DFT results

Formula	Symmetry	Theory	Bulk resistivity times mean free path along the axis where the product is largest [×10⁻¹⁶ Ω m²]
Ga2FeHf6	#189	r²SCAN	31.1